DFT results

crystal & symmetry & case & functional & remark & result & experiment \\
\hline
rhombohedral MgO$_{12}$S$_3$Sn & R3c, rhombohedral & 119Sn Mössbauer resonance & r²SCAN & - & Sn isomer shift relative to CaSnO$_3$ or SnO$_2$ -0.32 mm/s; electric quadrupole splitting at the tin nucleus -0.08 mm/s; electric field gradient (EFG) V$_{zz}$ at tin nuclei 0.93 ×10²¹ V/m²; EFG asymmetry (Sn) 0.00 & - \\
Ba2CuF7 & C2/c & - & r²SCAN & - & G 20.8 GPa; Young's modulus E 54.7 GPa; Poisson's ratio σ 0.32; crystallographic density D$_x$ 4.96 g/cm3; hydrostatic bulk modulus 47.8 GPa; elastic anisotropy (universal index) 1.4 & - \\
SrPt4Tl & F-43m & - & r²SCAN & - & Pt 5d electron count per atom (filled states) 9.1; band center ε_5d − E$_F$ of occupied Pt states -2.92 eV; Tl 6s electron count per atom (filled states) 1.7; band center ε_6s − E$_F$ of occupied Tl states -5.84 eV; Tl 6p electron count per atom (filled states) 1.7; band center ε_6p − E$_F$ of occupied Tl states -3.72 eV & - \\
monoclinic Ag$_2$InNi$_3$ & C2, monoclinic & at 10 GPa & HSE & - & D(E) averaged from about 0.2 eV below to about 0.2 eV above E$_F$ 0.368 states/eV per atom & - \\
tetragonal CuIn$_2$Pd$_9$ & P4/mmm, tetragonal & - & r²SCAN & - & free-carrier plasma energy without interband screening 4.00 eV; minimum unscreened ħω_p over polarizations 3.76 eV; localised surface plasmon Q factor (−ε$_1$/ε$_2$) for 633 nm light 0.51; solar absorptance α$_s$ (opaque) 32 %; T$_{vis}$ of a 10 nm film 26 %; energy width ΔE of the hyperbolic window 0.00 eV & - \\
rhombohedral Sc$_3$Y$_4$ & R-3, rhombohedral & - & r²SCAN & - & Drude plasma energy ħΩ_p 1.48 eV; square root of the mean-square Fermi velocity 1.43 ×10⁵ m/s; product of electrical resistivity ρ and carrier mean free path λ 34.9 ×10⁻¹⁶ Ω m²; minimum unscreened plasma frequency 1.38 eV; ω$_p$,max 1.65 eV; ρλ product along the best axis 30.2 ×10⁻¹⁶ Ω m² & - \\
orthorhombic Ba$_4$F$_4$Fe$_3$S$_6$ & Pnma, orthorhombic & - & r²SCAN & - & conduction-band effective mass 39.00 m_0 & - \\
La2CoSi3 & P6/mmm & - & r²SCAN & metallic, and in good metals electrons carry most of the heat & bulk/shear modulus ratio 1.27; longitudinal wave velocity 5.63 km/s; transverse sound velocity 3.49 km/s; Debye-averaged speed of sound 3.85 km/s; θ$_D$ 415 K; minimum lattice thermal conductivity 0.92 W m⁻¹ K⁻¹ & - \\
Sr5Ge2N6 & C2/c & Sr vacancy, site 8f at 0.16 0.41 0.72, in equilibrium with the phases into which the crystal would decompose & r2SCAN with HSE06 band edges & further charges may be stable & defect formation energy E^f for a mid-gap Fermi level 3.32 eV & - \\
tetragonal ordered Mg$_{0.25}$Zn$_{0.75}$Se & I-42m, tetragonal & zinc vacancy (VZn), site 4d at 0 0.5 0.25 & r2SCAN with HSE06 band edges & further charges may be stable & double acceptor level (-2/-1) above E$_v$ 1.31 eV; double acceptor level (-2/-1) below E$_c$ 1.36 eV & - \\
CrW3S8 & P-6m2 & - & r2SCAN+rVV10 & - & maximum spin moment within an atomic sphere 1.70 μB & - \\
rhombohedral ordered Ge$_{0.3}$Si$_{0.7}$ & R3m, rhombohedral & - & r²SCAN & - & heat of formation 0.01 eV atom⁻¹ & - \\
hexagonal Hf$_4$InMgN$_2$ & P-6m2, hexagonal & - & rVV10 & - & mean atomic volume 17.4 Å³/atom & - \\
ilmenite-type NaNbO3 & R-3 & - & r²SCAN & - & G 43.5 GPa; Young's modulus E 112 GPa; Poisson's ratio σ 0.29; crystallographic density D$_x$ 4.25 g/cm3; hydrostatic bulk modulus 77.6 GPa; elastic anisotropy (universal index) 1.2 & NaNbO3 (Pbcm): bulk modulus 157.5 GPa (298 K); NaNbO3 (orthorhombic, Pbcm): density 4.55 g/cm³ \\
CsSmSiS$_{4}$ & P2$_{1}$2$_{1}$2$_{1}$ & - & r2SCAN+rVV10 and r2SCAN & - & maximum longitudinal piezoelectric modulus e 0.01 C/m²; longitudinal piezoelectric d constant maximised over direction 0.1 pC/N; maximum shear piezoelectric response d$_{shear}$ 2.2 pC/N; hydrostatic piezoelectric strain coefficient (magnitude) 0.0 pC/N; longitudinal piezoelectric g constant maximised over direction 1.3 mV m/N; maximum k_t² 0.0 % & - \\
monoclinic HgO$_2$ & C2/m, monoclinic & - & r2SCAN+rVV10 & - & ΔE$_{hull}$ 320 meV/atom; atomisation energy per atom 2.15 eV atom⁻¹; crystallographic density D$_x$ 9.04 g/cm3; heat of formation with spin-orbit effects included 0.003 eV atom⁻¹ & - \\